First-principles data

According to r2SCAN, tetragonal SnPd<sub>2</sub>Hf<sub>2</sub> (P4/mbm) has a density of 12.07 g/cm³, an energy above competing phases of 66 meV/atom, a cohesive energy of 5.51 eV/atom and a states at Fermi level of 0.41 per eV per atom.
According to r2SCAN, rhombohedral Co<sub>3</sub>Lu (R-3m) has a density of 10.42 g/cm³ and a cohesive energy of 4.79 eV/atom.
According to r2SCAN, monoclinic Zn<sub>2</sub>Sr<sub>2</sub>As<sub>3</sub> (C2/m) has a density of 5.25 g/cm³, an energy above competing phases of -2 meV/atom and a cohesive energy of 3.12 eV/atom.
At the r2SCAN level, KBr·2H2O (I-42d) shows a density of 2.20 g/cm³, an energy above competing phases of 36 meV/atom and a cohesive energy of 3.40 eV/atom.
At the r2SCAN level, Mn2Rh2B (I4/mcm) (no spin) shows a density of 9.08 g/cm³, a cohesive energy of 4.24 eV/atom and a states at Fermi level of 1.569 per eV per atom.
According to PBE, orthorhombic AuKS (Cmcm) has a density of 4.98 g/cm³, an energy above competing phases of 10 meV/atom and a cohesive energy of 3.11 eV/atom.
At the r2SCAN level, hexagonal ReW<sub>3</sub>Hf<sub>2</sub> (P6<sub>3</sub>/mmc) shows a density of 16.90 g/cm³, a cohesive energy of 7.61 eV/atom and a states at Fermi level of 0.48 per eV per atom.
At the r2SCAN level, orthorhombic PdCuBa<sub>2</sub>O<sub>4</sub> (Pmma) shows a density of 6.20 g/cm³ and a cohesive energy of 4.73 eV/atom.